Simulation summary

Cs4Y3ScTe8 [R-3m] by r2SCAN+rVV10 -> Cs 5p orbital occupancy per atom 6.0, centroid of the occupied Cs 5p PDOS (E_VBM = 0) -8.85 eV, Y 4d orbital occupancy per atom 1.8, Sc 3d orbital occupancy per atom 1.6, centroid of the occupied Sc 3d PDOS (E_VBM = 0) -1.78 eV, Te 5s orbital occupancy per atom 1.8
rocksalt RbCl by r2SCAN+rVV10 -> Rb 4p orbital occupancy per atom 6.0, centroid of the occupied Rb 4p PDOS (E_VBM = 0) -8.14 eV, Cl 3p orbital occupancy per atom 5.8, centroid of the occupied Cl 3p PDOS (E_VBM = 0) -0.32 eV
RbVO2(SO4) [P212121] by r2SCAN -> O 2p orbital occupancy per atom 4.8, centroid of the occupied O 2p PDOS (E_VBM = 0) -2.52 eV
TlV4O10 [P-1] by r2SCAN+U -> O 2p orbital occupancy per atom 4.7, centroid of the occupied O 2p PDOS (E_VBM = 0) -4.08 eV
Ni2ScTe3 [P21/m, monoclinic] by r2SCAN+rVV10 -> Ni 3d orbital occupancy per atom 8.9, occupied Ni 3d band centre relative to E_F -2.01 eV, Sc 3d orbital occupancy per atom 1.9, occupied Sc 3d band centre relative to E_F -2.20 eV, Te 5s orbital occupancy per atom 1.8, occupied Te 5s band centre relative to E_F -11.48 eV
La2Au5Al3 [Ibam, orthorhombic] by r2SCAN -> Al 3p orbital occupancy per atom 2.4, occupied Al 3p band centre relative to E_F -3.11 eV
V4W2C3As3 [C2/c, monoclinic] by r2SCAN -> V 3d orbital occupancy per atom 3.9, occupied V 3d band centre relative to E_F -2.98 eV, W 5d orbital occupancy per atom 4.9, occupied W 5d band centre relative to E_F -4.32 eV, C 2p orbital occupancy per atom 3.3, occupied C 2p band centre relative to E_F -5.25 eV
Ba2PdAuAl6 [R-3m, rhombohedral] by r2SCAN -> Al 3p orbital occupancy per atom 2.4, occupied Al 3p band centre relative to E_F -3.19 eV
La8PdGa2 [C2/m, monoclinic] by r2SCAN -> Ga 4s orbital occupancy per atom 1.2, occupied Ga 4s band centre relative to E_F -5.88 eV, Ga 4p orbital occupancy per atom 2.1, occupied Ga 4p band centre relative to E_F -1.41 eV
Na4IrSbO6 [C2, monoclinic] by r2SCAN -> O 2p orbital occupancy per atom 5.1, centroid of the occupied O 2p PDOS (E_VBM = 0) -4.02 eV
IrPtGa4 [I41/amd, tetragonal] by r2SCAN -> Ir 5d orbital occupancy per atom 8.1, occupied Ir 5d band centre relative to E_F -2.99 eV, Pt 5d orbital occupancy per atom 9.0, occupied Pt 5d band centre relative to E_F -3.97 eV, Ga 4s orbital occupancy per atom 1.1, occupied Ga 4s band centre relative to E_F -6.94 eV
Cs2KScBi2 [Ibam] by r2SCAN+rVV10 -> Cs 5p orbital occupancy per atom 6.0, centroid of the occupied Cs 5p PDOS (E_VBM = 0) -9.73 eV, K 3p orbital occupancy per atom 6.0, centroid of the occupied K 3p PDOS (E_VBM = 0) -14.81 eV, Sc 3d orbital occupancy per atom 1.6, centroid of the occupied Sc 3d PDOS (E_VBM = 0) -0.96 eV